Simulation summary

| formula | space group | case | lab value | theory | remark | result |
|---|---|---|---|---|---|---|
| Sr4Rh2TiO9 | P321 | - | - | DFT-r2SCAN | - | distance to the next valence band 0.00 eV |
| tetradymite-type Bi$_2$Te$_2$Se | #166 | electrons as charge carriers | - | r2SCAN + SOC | The undoped crystal's own electrons and holes change the coefficient by 10 μV/K or more up to 10¹⁸ per cm³ at 300 K, up to 10¹⁹ at 600 K and up to 10²⁰ at 900 K, and the second set's often at heavier doping and lower temperature too. Those values hang on the gap, and on giving electrons and holes the same relaxation time. r2SCAN usually makes a gap too narrow. HSE06 gives these bands a gap of 0.27 eV | highest power factor over relaxation time (with a coefficient of at least 100 microvolt per K, 300 K) 4.1 ×10¹⁰ W/(m K² s); highest power factor over relaxation time (with a coefficient of at least 100 microvolt per K, 600 K) 10 ×10¹⁰ W/(m K² s); highest power factor over relaxation time (with a coefficient of at least 100 microvolt per K, 900 K) 18 ×10¹⁰ W/(m K² s) |
| Sn$_6$Te$_5$Se | #12 | - | - | r2SCAN+rVV10 | - | bulk over shear modulus 1.53; longitudinal sound speed 3.73 km/s; transverse sound speed 2.20 km/s; mean sound speed 2.44 km/s; Debye temperature 232 K; minimum lattice thermal conductivity 0.46 W/(m K) |
| BaAuGa$_2$Al | #119 | - | - | DFT-PBEsol | - | bulk modulus 65 GPa |
| Ga$_3$AlN$_3$As | #6 | - | - | DFT-r2SCAN | - | shortest distance from As to its first shell of neighbours 2.280 Å; longest distance from As to its first shell of neighbours 2.343 Å |
| Zr$_3$SnO$_8$ | #42 | - | - | r2SCAN+rVV10 | - | largest acousto-optic figure of merit for longitudinal sound 0.87 10⁻¹⁵ s³/kg; largest Brillouin figure n⁷p²/ρv 120 10⁻⁹ m² s/kg; change of the mean refractive index with pressure -0.10 10⁻³ per GPa; largest stress-optic coefficient 6.51 per TPa |
| C$_{10}$H$_7$BrN$_2$O$_2$ | #2 | - | - | r2SCAN+rVV10 | - | elastic constant (C24) 0.3 GPa; elastic constant (C25) 2.7 GPa; elastic constant (C26) -1.3 GPa; elastic constant (C34) -3.4 GPa; elastic constant (C35) 0.3 GPa; elastic constant (C36) -2.4 GPa |
| AgMgGaSe$_3$ | #8 | electrons as charge carriers | - | HSE06 + SOC | - | Seebeck coefficient at 300 K (doping 1e+18 per cm³) -264 μV/K; Seebeck coefficient at 300 K (doping 1e+19 per cm³) -101 μV/K; Seebeck coefficient at 300 K (doping 1e+20 per cm³) -28 μV/K |
| LaMnSbO$_6$ | #149 | - | - | r2SCAN+U and HSE06 | - | highest polar longitudinal frequency 719 cm-1 |
| ScPdAu$_6$ | #12 | - | - | DFT-r2SCAN | - | wavelength (dip in reflectance) 570 nm; reflectance (dip in reflectance) 49 % |
| URuSn | #189 | - | - | DFT-r2SCAN | - | bulk modulus 134 GPa |
| SrPd2Si | Pmmn | - | - | DFT-r2SCAN | - | volume 21.2 Å³/atom |
| KSrPuBr$_6$ | #163 | - | - | r2SCAN+rVV10 | - | energy above hull 52 meV/atom; cohesive energy 3.80 eV/atom; density 4.15 g/cm³; formation energy with spin-orbit coupling -2.065 eV/atom |
| Ti$_2$Ir$_5$GaB$_2$ | #127 | - | - | DFT-r2SCAN | - | electrons per atom (filled shells, Ti 3d) 2.7; band centre from the Fermi level (filled shells, Ti 3d) -3.03 eV; electrons per atom (filled shells, Ir 5d) 7.9; band centre from the Fermi level (filled shells, Ir 5d) -4.22 eV; electrons per atom (filled shells, Ga 4s) 1.1; band centre from the Fermi level (filled shells, Ga 4s) -8.66 eV |
| hexagonal RbNiF$_3$ | #194 | - | Curie temperature 145 K (6H), Curie-Weiss temperature -300 K (6H, Curie-Weiss susceptibility fit) | r2SCAN+U | - | Curie temperature 106 K; mean field temperature 181 K; Curie Weiss temperature -165 K; magnon bandwidth 64 meV; spin wave stiffness 248 meV Å²; exchange stiffness 0.94 pJ/m |
| InS | #160 | 600 K | - | r2SCAN+rVV10 | - | lattice thermal conductivity (a) 6.7 W/(m K); lattice thermal conductivity (b) 6.7 W/(m K); lattice thermal conductivity (c) 1.0 W/(m K) |
| Sr8Fe2Ru2O13 | C2/m | at 600 K | - | r2SCAN+U | - | lattice thermal conductivity within one 100 nm grain (a) 1.7 W/(m K); lattice thermal conductivity within one 100 nm grain (b) 1.9 W/(m K); lattice thermal conductivity within one 100 nm grain (c) 1.9 W/(m K) |
| MgO | Fm-3m | N on O's site next to interstitial H | - | DFT-HSE06 | - | net spin moment (charge +1) 1 μB; net spin moment (charge 0) 0 μB; net spin moment (charge -2) 0 μB |
| Au$_3$Ag | #25 | under an applied pressure of 1.5 GPa | - | DFT-r2SCAN | - | lowest optical phonon at the zone centre (negative if imaginary) 46.42 cm⁻¹ |
| ordered Sr$_{0.5}$Ca$_{0.5}$RuGe | #99 | - | - | DFT-r2SCAN | - | states at the Fermi level 0.29 per eV per atom |
| NiRhVS4 | Imma | - | - | DFT-r2SCAN | - | states at the Fermi level per eV per atom of its element (Ni 3d) 1.04; states at the Fermi level per eV per atom of its element (Rh 4d) 0.52; states at the Fermi level per eV per atom of its element (V 3d) 0.86; states at the Fermi level per eV per atom of its element (S 3p) 0.31 |
| VPt$_8$(110) | #139 | top layer 3 Pt, then VPt$_2$ | - | DFT-r2SCAN | - | surface energy 1.87 J/m2 |
| Li2PdP2O7 | Imma | - | - | r2SCAN shifted to the HSE06 gap | - | refractive index at 589 nm (along a) 1.67; refractive index at 589 nm (along b) 1.74; refractive index at 589 nm (along c) 1.75 |
| ZrVAl2 | I4/mmm | - | - | DFT-r2SCAN | - | density of states within about 0.2 eV of the Fermi level 0.513 states/eV per atom; mean Fermi velocity 4.404 10⁵ m/s; Drude plasma energy (mean over directions) 4.300 eV; Drude plasma energy (in the basal plane) 4.312 eV; Drude plasma energy (along c) 4.276 eV; resistivity times mean free path, ρλ (mean over directions) 13.96 10⁻¹⁶ Ω m² |
| pyrochlore Y$_2$Ti$_2$O$_7$ | - | - | - | DFT-r2SCAN | - | electron Frohlich coupling 2.49; electron polaron binding 205 meV; electron polaron mass 1.8 m_e; mean longitudinal polar phonon 80 meV |
| InGa$_2$N$_2$Sb | #8 | - | - | DFT-HSE06 | - | calculated band gap 0.00 eV |
| wurtzite BeS | P63mc | +2% biaxial strain in the (0001) plane | unstrained BeS (F-43m): band gap 5.5 eV | TASK | - | calculated band gap 5.11 eV |
| Ba$_3$InNb$_2$O$_9$ | #164 | - | - | DFT-r2SCAN | - | largest spin moment within a sphere 0.23 μB |
| SrIrO$_3$ | #15 | - | - | DFT-r2SCAN | - | states at the Fermi level 0.37 per eV per atom |
| SrPtCuZn | #160 | - | - | PET-OMAD-S (machine-learned potential) | without LO-TO splitting | highest zone-center phonon 227 cm-1 |
| Ga$_2$S$_3$ | #8 | electrons as charge carriers | - | r2SCAN + SOC | - | highest power factor over relaxation time (with a coefficient of at least 100 microvolt per K, 300 K) 7.8 ×10¹⁰ W/(m K² s) |
| Gd$_2$PCl$_2$ | #164 | - | - | r2SCAN+rVV10 | - | states at the Fermi level per eV per atom of its element (Gd 5d) 0.59; states at the Fermi level per eV per atom of its element (Gd 4f) 0.092; states at the Fermi level per eV per atom of its element (P 3p) 0.055; states at the Fermi level per eV per atom of its element (Cl 3p) 0.042 |